With HSE06+D3, we obtain for UW2Se6 (Cm, monoclinic) (remark: the magnetic order is undecided) a max. atomic moment of 1.10 μB and a μ0M of 0.00 T.

With r2SCAN, we obtain for Zn2CoMn9N12 (Fmmm) a max. atomic moment of 3.39 μB, a μ0M of 0.00 T, a spin polarization ratio at the Fermi energy (absolute value) of 0.00 % and an energy change from FM to the most stable non-FM ordering of -80 meV per magnetic atom.

With r2SCAN, we obtain for CrWN2 (P-3m1, trigonal) a max. atomic moment of 2.15 μB, a μ0M of 0.00 T, a spin polarization ratio at the Fermi energy (absolute value) of 0.00 % and an energy change from FM to the most stable non-FM ordering of -261 meV per magnetic atom.

Calculations on Na2Mn3O7 (P-1, triclinic) with r2SCAN yield a max. atomic moment of 2.41 μB, a μ0M of 0.00 T and an energy change from FM to the most stable non-FM ordering of -13 meV per magnetic atom.

With r2SCAN, we obtain for GdPaO4 (R-3m, rhombohedral) a max. atomic moment of 6.89 μB, a μ0M of 0.00 T and an energy change from FM to the most stable non-FM ordering of -1 meV per magnetic atom.

Calculations on Gd2Hg (P6_3/mmc, hexagonal) with r2SCAN+rVV10 yield a max. atomic moment of 7.51 μB, a μ0M of 0.00 T, a spin polarization ratio at the Fermi energy (absolute value) of 0.00 % and an energy change from FM to the most stable non-FM ordering of -30.8 meV per magnetic atom.

Calculations on FeBe2B2 (Pnnm, orthorhombic) with r2SCAN yield a max. atomic moment of 1.31 μB, a μ0M of 0.00 T, a spin polarization ratio at the Fermi energy (absolute value) of 0.00 % and an energy change from FM to the most stable non-FM ordering of -25 meV per magnetic atom.

With r2SCAN, we obtain for Ti47ReIn16 (Cm, monoclinic) (remark: the magnetic order is undecided) a max. atomic moment of 1.24 μB, a μ0M of 0.03 T and a spin polarization ratio at the Fermi energy (absolute value) of 1 %.